First-principles data

Formula & Space group & Theory & Remark & Total magnetic moment [μB per formula unit] \\
\hline
CrHfTiO7 & P-1 & r²SCAN+rVV10 & - & 0.00 \\
Zr5InPb3 & P63/mcm & r2SCAN & - & 0.00 \\
ZnBe3Se4 & Amm2 & r²SCAN+rVV10 & - & 0.00 \\
Pt2BaO4 & P-1 & r2SCAN & - & 0.00 \\
tysonite-type SmF3 & - & r2SCAN & 4f moments left out & 0.00 \\
Zr5BN4 & I4/m & r2SCAN & - & 0.00 \\
Li2MgZrO4 & I-4m2 & r2SCAN & - & 0.00 \\
NiFe2Ti2Si & Cmcm & r2SCAN & - & 2.07 \\
GaCaNaNF & P4/nmm & r2SCAN & - & 0.00 \\
Ag4Ti3 & I4/mmm & r2SCAN & other calculations of this phase find no net moment & 0.8 \\
Zr3Ga3Al & C2/m & r2SCAN & - & 0.00 \\
InNaS2 & I-42d & r²SCAN+rVV10 & - & 0.00 \\
CoMgLi2N2 & R3m & r2SCAN & not the ground state & 3.00 \\
Al2CuPt2CoTa2 & P-4m2 & PBEsol & another spin order may be lower & 0.92 \\
PtRb2H3I3 & P31m & r²SCAN+rVV10 & - & 0.00 \\
TaScO4 & P21212 & r2SCAN & - & 0.00 \\